Calculations on CuCd2InS4 (space group I-42m, tetragonal) with rev-vdW-DF2 (remark: doubtful: the gap is so narrow that the bands may be crossed or inverted) yield a calculated smallest direct gap of 0.020 eV.

Calculations on In3Al2P2Sb3 (space group R3m, rhombohedral) with r²SCAN (remark: doubtful: the gap is so narrow that the bands may be crossed or inverted) yield a calculated smallest direct gap of 0.022 eV.

Calculations on monoclinic InSe with evGW0@r2SCAN yield a calculated smallest direct gap of 2.065 eV. Experimentally, InSe (layered) has a smallest direct gap of 1.42 eV (optical).

Calculations on LiTaSe2 (space group P63/mmc) (on the lattice of LiTaS2) with r²SCAN yield a calculated smallest direct gap of 1.923 eV.

With r2SCAN+SOC, we obtain for GaAl3P2Sb2 (space group Amm2, orthorhombic) a calculated smallest direct gap of 0.672 eV.

With HSE06+D3(BJ), we obtain for P2SSe2 (space group C2/m, monoclinic) (on the lattice of As2SSe2) a calculated smallest direct gap of 0.873 eV.

With SCAN+rVV10, we obtain for MgHg2ZnS4 (space group R3m) a calculated smallest direct gap of 0.819 eV.

With r²SCAN, we obtain for SrCuSb (space group P63/mmc) (remark: doubtful: the gap is so narrow that the bands may be crossed or inverted) a calculated smallest direct gap of 0.774 eV.

With HSE12, we obtain for GaAl4As4Sb (space group Imm2, orthorhombic) (on the lattice of InAl4As4Sb) a calculated smallest direct gap of 1.925 eV.

With PBEsol, we obtain for NaAgF6 (space group R-3) a calculated smallest direct gap of 1.691 eV.

With HSE06, we obtain for SrBiF5 (space group Immm, orthorhombic) a calculated smallest direct gap of 5.326 eV.

With M05-2X, we obtain for Cd2YAsO6 (space group R3, rhombohedral) a calculated smallest direct gap of 7.049 eV.

Calculations on AgAuCl4 (space group C2/m, monoclinic) with PBE0-1/3 yield a calculated smallest direct gap of 3.374 eV and a median energy of the optical transitions of 9.370 eV.

With LDA, we obtain for Ga2BPAs2 (space group Imm2, orthorhombic) (+1% biaxial strain in the (001) plane) a calculated smallest direct gap of 0.601 eV.

With HSE06+D3(BJ), we obtain for C9H6FeO8 (space group P-1, triclinic) (at 1 GPa) a calculated smallest direct gap of 3.688 eV.

With HSE06, we obtain for PtZnGe4N4 (space group P4_2/mcm, tetragonal) a calculated smallest direct gap of 2.580 eV.